Calculated properties

Compound  Method  Remark  Result
non-crystalline Al–B–Si–Ba–O–N (18.5 at.% Al, 13.3 at.% B, 7.7 at.% Si, 3.4 at.% Ba, 37.6 at.% O and 19.4 at.% N)  r²SCAN+rVV10  a learned potential made the glass  mean Born charge (Al) 2.73 e; mean Born charge (B) 1.96 e; mean Born charge (Ba) 2.68 e; mean Born charge (N) -2.12 e; mean Born charge (O) -1.85 e; mean Born charge (Si) 3.19 e
amorphous Si35Al31B20P14 oxide  r²SCAN+rVV10  a learned potential made the glass  mean Born charge (Al) 2.72 e; mean Born charge (B) 2.18 e; mean Born charge (O) -1.59 e; mean Born charge (P) 3.50 e; mean Born charge (Si) 3.16 e
non-crystalline Al21.9B8.4Ge6.1Ti1.9O61.6  r²SCAN+rVV10  a learned potential made the glass  mean Born charge (Al) 2.85 e; mean Born charge (B) 2.27 e; mean Born charge (Ge) 3.36 e; mean Born charge (O) -1.78 e; mean Born charge (Ti) 4.00 e
non-crystalline Zn35.1Mg7.1Ge5.2O52.6  r²SCAN+rVV10  a learned potential made the glass  mean Born charge (Ge) 3.19 e; mean Born charge (Mg) 2.03 e; mean Born charge (O) -1.96 e; mean Born charge (Zn) 2.06 e
non-crystalline Hf19.5Y6.7Nb5.4Zr2O66.4  r²SCAN+rVV10  a learned potential made the glass  mean Born charge (Hf) 5.02 e; mean Born charge (Nb) 5.71 e; mean Born charge (O) -2.48 e; mean Born charge (Y) 4.01 e; mean Born charge (Zr) 5.05 e
non-crystalline Si27.7Li11.3O61  r²SCAN+rVV10  a learned potential made the glass  mean Born charge (Li) 1.06 e; mean Born charge (O) -1.64 e; mean Born charge (Si) 3.19 e
non-crystalline Al–Zr–Hf–O–N (23.6 at.% Al, 10.9 at.% Zr, 7.6 at.% Hf, 29 at.% O and 29 at.% N)  r²SCAN+rVV10  a learned potential made the glass  mean Born charge (Al) 2.79 e; mean Born charge (Hf) 4.58 e; mean Born charge (N) -2.88 e; mean Born charge (O) -2.39 e; mean Born charge (Zr) 4.73 e
non-crystalline Al30.3Ti8.1O61.6  r²SCAN+rVV10  a learned potential made the glass  mean Born charge (Al) 2.94 e; mean Born charge (O) -2.00 e; mean Born charge (Ti) 4.23 e